r2SCAN+rVV10 predicts that SrBr2·H2O (Pnma) has a highest vibration at Γ, without the longitudinal shift of 3672 cm⁻¹, a scattering efficiency of the strongest Raman line between 120 and 400 cm⁻¹ of 3.9 10⁻⁹ per cm and steradian, a scattering efficiency of all the Raman lines between 120 and 400 cm⁻¹, longitudinal ones aside of 15.6 10⁻⁹ per cm and steradian and a share of the strongest Raman line between 120 and 400 cm⁻¹ in the spectrum's area of 1 %.

r²SCAN gives CuPd$_{2}$Ca$_{2}$Ge$_{3}$ (Amm2) a highest vibration at Γ, without the longitudinal shift of 262 cm⁻¹, a lowest optical vibration of 74 cm⁻¹ and a frequency of Ca in step with its own copies of 153 cm⁻¹.

r²SCAN predicts that CsRbN$_{6}$ (P4/nbm) has a highest vibration at Γ, without the longitudinal shift of 2103 cm⁻¹, a scattering efficiency of the strongest Raman line between 120 and 400 cm⁻¹ of 516.5 10⁻⁹ per cm and steradian, a scattering efficiency of all the Raman lines between 120 and 400 cm⁻¹, longitudinal ones aside of 1026.3 10⁻⁹ per cm and steradian and a share of the strongest Raman line between 120 and 400 cm⁻¹ in the spectrum's area of 42 %.

r2SCAN+rVV10 gives Ba$_{2}$KNPo (P4/mmm) a highest vibration at Γ, without the longitudinal shift of 237 cm⁻¹.

r²SCAN predicts that CsBa4Nb3O12 (R-3m) (window: 120 400) has a highest vibration at Γ, without the longitudinal shift of 886 cm⁻¹.